First-principles data

crystal & space group & method & result \\
\hline
monoclinic Lu$_5$O$_{12}$Re$_2$ & C2/m & r2SCAN & unit cell volume (Z = 2) 474.2 Å³ \\
zinc blende tin monocarbide & F$\bar{4}$3m & BLYP & unit cell volume 142.2 Å³; number of atoms in the cell 8 \\